Calculated properties

crystal  symmetry  theory  remark  result
CrZrVO6 (chromium zirconium vanadium oxide)  P42nm  r2SCAN+U  -  Curie point 39 K; mean-field ordering temperature 49 K; Weiss temperature θW 49 K; energy width of the spin-wave spectrum 14 meV; spin stiffness D 42 meV Å²; micromagnetic exchange constant 0.52 pJ/m
Na2Ni2RuO6 (sodium nickel ruthenium oxide)  C2/m  r²SCAN  -  Curie point 105 K; mean-field ordering temperature 235 K
MgCr2Ge4O12  C2  r2SCAN+U  -  Curie point 9.2 K; mean-field ordering temperature 15 K; Weiss temperature θW 15 K; energy width of the spin-wave spectrum 4.8 meV; spin stiffness D 7.3 meV Å²; micromagnetic exchange constant 0.08 pJ/m
Cr-Rh compound Cr5Rh  P4/mmm  r²SCAN  may be wrong, to judge by measurements  Curie point 2800 K; mean-field ordering temperature 4150 K; Weiss temperature θW -5310 K; energy width of the spin-wave spectrum 932 meV
Ba2ScO4 (barium scandium oxide)  I4/mmm  r²SCAN  -  Curie point 194 K; mean-field ordering temperature 281 K; Weiss temperature θW 277 K; energy width of the spin-wave spectrum 975 meV
V-Cr-Co compound VCrCo2  P4/mmm  r²SCAN  -  Curie point 838 K; mean-field ordering temperature 1070 K; Weiss temperature θW 1070 K; energy width of the spin-wave spectrum 478 meV
IrF4 (iridium tetrafluoride)  P212121  r²SCAN  -  Curie point 22 K; mean-field ordering temperature 42 K; Weiss temperature θW 42 K; energy width of the spin-wave spectrum 48 meV; spin stiffness D 24 meV Å²; micromagnetic exchange constant 0.15 pJ/m
NiSnF4 (nickel tin fluoride)  C2  r2SCAN+U+rVV10  -  Curie point 23 K; mean-field ordering temperature 45 K; Weiss temperature θW -47 K; energy width of the spin-wave spectrum 12 meV